DFT results

With r2SCAN-L, we obtain for tetragonal NbPt₂ (I4/mmm) a volume of the unit cell (6 atoms) of 98.98 Å³.